Simulation summary

According to r2SCAN, La₂RhPtZn₄ (Amm2, No. 38) has an elastic modulus c11 of 91.5 GPa, an elastic modulus c12 of 99.0 GPa, an elastic modulus c13 of 48.2 GPa, an elastic modulus c22 of 124 GPa, an elastic modulus c23 of 59.5 GPa and an elastic modulus c33 of 121 GPa. According to r2SCAN+rVV10, (H₃O)UVO₆ (P2₁/c, No. 14) has an elastic modulus c46 of -6.8 GPa. According to r2SCAN, Ta₆NbMo (Cmmm, No. 65) has an elastic modulus c11 of 286 GPa, an elastic modulus c12 of 162 GPa, an elastic modulus c13 of 165 GPa, an elastic modulus c22 of 286 GPa, an elastic modulus c23 of 171 GPa and an elastic modulus c33 of 281 GPa. At the r2SCAN level, Y₁₀IrAl₃ (P6₃/mmc, No. 194) shows an elastic modulus c11 of 74.4 GPa, an elastic modulus c12 of 42.8 GPa, an elastic modulus c13 of 42.4 GPa, an elastic modulus c33 of 99.5 GPa and an elastic modulus c44 of 30.5 GPa. At the r2SCAN level, SrNiSi₂ (Cmcm, No. 63) shows an elastic modulus c11 of 139 GPa, an elastic modulus c12 of 56.1 GPa, an elastic modulus c13 of 41.5 GPa, an elastic modulus c22 of 150 GPa, an elastic modulus c23 of 77.2 GPa and an elastic modulus c33 of 179 GPa. At the r2SCAN level, Ca₃MgCu₃ (Cmcm, No. 63) shows an elastic modulus c11 of 62.7 GPa, an elastic modulus c12 of 35.1 GPa, an elastic modulus c13 of 37.2 GPa, an elastic modulus c22 of 52.6 GPa, an elastic modulus c23 of 29.4 GPa and an elastic modulus c33 of 59.6 GPa. At the r2SCAN level, InTiTaO6 (P-31c) shows an elastic modulus c11 of 362 GPa, an elastic modulus c12 of 161 GPa, an elastic modulus c13 of 118 GPa, an elastic modulus c33 of 220 GPa, an elastic modulus c44 of 81.4 GPa and an elastic modulus c15 of 4.3 GPa. According to r2SCAN, La₄As₂O₄S₅ (P1, No. 1) has an elastic modulus c45 of 6.6 GPa, an elastic modulus c46 of -4.4 GPa and an elastic modulus c56 of 3.2 GPa. At the r2SCAN level, Ag₆SeS₂ (C2/m, No. 12) (remark: elastically unstable) shows an elastic modulus c11 of 61.9 GPa, an elastic modulus c12 of 35.7 GPa, an elastic modulus c13 of 34.1 GPa, an elastic modulus c22 of 54.1 GPa, an elastic modulus c23 of 16.7 GPa and an elastic modulus c33 of 47.7 GPa. According to r2SCAN, Mg₈PtGe₂ (C2/m, No. 12) has an elastic modulus c46 of -4.0 GPa. At the r2SCAN+rVV10 level, C₁₆H₂₀N₈O₈Zn (P1̄, No. 2) shows an elastic modulus c11 of 26.1 GPa, an elastic modulus c12 of 17.8 GPa, an elastic modulus c13 of 16.6 GPa, an elastic modulus c22 of 42.5 GPa, an elastic modulus c23 of 24.0 GPa and an elastic modulus c33 of 24.0 GPa. At the r2SCAN+rVV10 level, SnIr₂S₅ (P2/m, No. 10) shows an elastic modulus c44 of 10.7 GPa, an elastic modulus c55 of 24.3 GPa, an elastic modulus c66 of 60.1 GPa, an elastic modulus c15 of 3.3 GPa, an elastic modulus c25 of 8.3 GPa and an elastic modulus c35 of -2.5 GPa. At the r2SCAN+rVV10 level, C₉H₄MnN₂O₄ (P2₁/c, No. 14) shows an elastic modulus c44 of 13.3 GPa, an elastic modulus c55 of 30.0 GPa, an elastic modulus c66 of 29.4 GPa, an elastic modulus c15 of 24.4 GPa, an elastic modulus c25 of 7.4 GPa and an elastic modulus c35 of 31.7 GPa. At the r2SCAN level, Pd₈Ge₂As (C2/m, No. 12) shows an elastic modulus c44 of 53.1 GPa, an elastic modulus c55 of 27.1 GPa, an elastic modulus c66 of 35.6 GPa, an elastic modulus c15 of -21.1 GPa, an elastic modulus c25 of 12.2 GPa and an elastic modulus c35 of 5.9 GPa. At the r2SCAN+rVV10 level, C₂₀H₆F₈N₆O₆ (P1̄, No. 2) shows an elastic modulus c24 of 3.9 GPa, an elastic modulus c25 of -3.2 GPa, an elastic modulus c26 of 2.9 GPa, an elastic modulus c34 of 7.5 GPa, an elastic modulus c35 of -1.7 GPa and an elastic modulus c36 of 0.7 GPa. At the r2SCAN+U and HSE06 level, MgMn₂Ge₄O₁₂ (C2, No. 5) shows an elastic modulus c46 of -9.5 GPa. At the r2SCAN level, CuAuF4 (P-1) shows an elastic modulus c45 of -6.2 GPa, an elastic modulus c46 of 0.9 GPa and an elastic modulus c56 of -0.2 GPa. At the r2SCAN+U level, CaV₄O₆ (P2₁/m, No. 11) shows an elastic modulus c46 of -1.3 GPa. According to r2SCAN+rVV10, (O₂)RhF₆ (P1̄, No. 2) has an elastic modulus c45 of 0.3 GPa. At the r2SCAN level, Ca₈Ga₂Sn (C2/m, No. 12) shows an elastic modulus c11 of 45.7 GPa, an elastic modulus c12 of 14.6 GPa, an elastic modulus c13 of 14.3 GPa, an elastic modulus c22 of 59.5 GPa, an elastic modulus c23 of 20.6 GPa and an elastic modulus c33 of 51.6 GPa. According to r2SCAN, V₃Mo₃Si₂ (Pmm2, No. 25) has an elastic modulus c44 of 121 GPa, an elastic modulus c55 of 130 GPa and an elastic modulus c66 of 126 GPa. According to r2SCAN+rVV10, Sr₆S₅ (C2/m, No. 12) has an elastic modulus c11 of 83.5 GPa, an elastic modulus c12 of 23.1 GPa, an elastic modulus c13 of 28.1 GPa, an elastic modulus c22 of 83.7 GPa, an elastic modulus c23 of 28.2 GPa and an elastic modulus c33 of 78.7 GPa. According to r2SCAN, Ca₂PtGe₂ (C2/m, No. 12) has an elastic modulus c11 of 115 GPa, an elastic modulus c12 of 41.4 GPa, an elastic modulus c13 of 42.9 GPa, an elastic modulus c22 of 148 GPa, an elastic modulus c23 of 47.7 GPa and an elastic modulus c33 of 127 GPa. According to r2SCAN, ScZr₈ (P6/mmm, No. 191) has an elastic modulus c11 of 176 GPa, an elastic modulus c12 of 59.6 GPa, an elastic modulus c13 of 39.1 GPa, an elastic modulus c33 of 211 GPa and an elastic modulus c44 of 44.2 GPa. At the r2SCAN+rVV10 level, CsOsH₂Br₈ (P1̄, No. 2) shows an elastic modulus c24 of -1.4 GPa, an elastic modulus c25 of 1.1 GPa, an elastic modulus c26 of 0.7 GPa, an elastic modulus c34 of 2.6 GPa, an elastic modulus c35 of 0.9 GPa and an elastic modulus c36 of 0.5 GPa. At the r2SCAN level, TaW₃ (Cm, No. 8) shows an elastic modulus c44 of 120 GPa, an elastic modulus c55 of 116 GPa, an elastic modulus c66 of 147 GPa, an elastic modulus c15 of 0.9 GPa, an elastic modulus c25 of 0.0 GPa and an elastic modulus c35 of 0.7 GPa. According to r2SCAN, Ti₄Rh₃Pt₂ (C2/m, No. 12) has an elastic modulus c44 of 84.4 GPa, an elastic modulus c55 of 57.2 GPa, an elastic modulus c66 of 87.9 GPa, an elastic modulus c15 of 17.3 GPa, an elastic modulus c25 of -13.1 GPa and an elastic modulus c35 of -23.0 GPa. At the r2SCAN+U level, Fe₇O₈ (P1̄, No. 2) shows an elastic modulus c45 of 2.1 GPa, an elastic modulus c46 of 3.2 GPa and an elastic modulus c56 of 6.2 GPa. According to r2SCAN+U, V3O5F3 (Cc) has an elastic modulus c11 of 138 GPa, an elastic modulus c12 of 32.8 GPa, an elastic modulus c13 of 28.9 GPa, an elastic modulus c22 of 110 GPa, an elastic modulus c23 of 23.4 GPa and an elastic modulus c33 of 151 GPa. According to r2SCAN, Ni7Ge8 (P2/m) has an elastic modulus c44 of 75.0 GPa, an elastic modulus c55 of 57.8 GPa, an elastic modulus c66 of 77.1 GPa, an elastic modulus c15 of 11.9 GPa, an elastic modulus c25 of -8.1 GPa and an elastic modulus c35 of 25.1 GPa. According to r2SCAN, AgAuZn₄ (C2/m, No. 12) has an elastic modulus c46 of -3.7 GPa. According to r2SCAN+rVV10, C₁₃H₂₃N₃O₃ (P1, No. 1) has an elastic modulus c24 of 1.0 GPa, an elastic modulus c25 of -0.5 GPa, an elastic modulus c26 of -0.5 GPa, an elastic modulus c34 of -0.4 GPa, an elastic modulus c35 of 1.1 GPa and an elastic modulus c36 of -0.5 GPa.